DFT results

## BeZnSnGeP4 (space group Aem2)
HSE06 results
energy relative to the ordered I-4 structure: 32.58 meV/atom

## Ag2CuPS4 (space group Ama2)
PBEsol results
energy relative to the ordered I-4 structure: 11.02 meV/atom